Calculated properties

Crystal  Symmetry  Functional  Indium 5s occupation number per atom  Band center ε_5s − E_F of occupied In states [eV]  Indium 5p occupation number per atom  tin 5s occupation number per atom  Band center ε_5s − E_F of occupied Sn states [eV]  tin 5p occupation number per atom
In4SnTe5  I4/mmm, #139  r2SCAN+rVV10  1.5  -4.77  1.6  1.8  -6.47  2.0